Within r2SCAN+rVV10, LiSb2 [Fm-3m] is found to have an elastic shear modulus of 14 GPa and an E-modulus of 38 GPa.

orthorhombic Rh3Sr4Zn [Pmm2, no. 25] was studied in r2SCAN, where its Rh 4d orbital occupancy per atom equals 8.8, its centre of gravity of the occupied Rh 4d states with respect to the Fermi energy equals -1.87 eV, its Zn 3d orbital occupancy per atom equals 10 and its centre of gravity of the occupied Zn 3d states with respect to the Fermi energy equals -7.19 eV.

Within r2SCAN, tetragonal BCu2GaSe4 [I-4, no. 82] (T/K = 300) is found to have a frequency ω at which the normalized cumulative κ_L reaches 50% of 37 cm^-1 and a frequency ω at which the normalized cumulative κ_L reaches 90% of 69 cm^-1.

1L BiOBr supported on Rh(111) was studied in r2SCAN+rVV10, where its work of adhesion W_adh for rigid separation equals 0.626 J m⁻², its monolayer–substrate separation equals 2.556 Å, its work function Φ of the contact equals 5.230 eV and its vacuum-level shift ΔE_vac upon sheet adsorption equals -0.733 eV.

Within PBEsol, LaLuScCd3 [I4/mmm] is found to have a theoretical bandgap of 0.00 eV.

KNaMnO2 [Cccm] (at 300 K) was studied in r2SCAN+U, where its phonon thermal conductivity along the a axis equals 1.3 W/m-K, its LTC along the b-axis equals 1.4 W/m-K and its lattice thermal conductivity along the c axis equals 1.9 W/m-K.

tetragonal NbNi [P4/nmm, no. 129] was studied in MS-B86bl, where its density of states within about 0.2 eV of the Fermi energy equals 0.717 states/eV per atom and its average Fermi velocity equals 3.529 10⁵ m/s.

Within r2SCAN with HSE06 band edges, Li on Ge's site in KGeH3 [P21/m] (in equilibrium with the phases into which the crystal would decompose) is found to have a formation energy E_f of the defect with charge +1 for a Fermi level at the top of the valence band of -0.43 eV and a formation energy E_f of the defect with charge -1 for a Fermi level at the top of the valence band of 3.50 eV.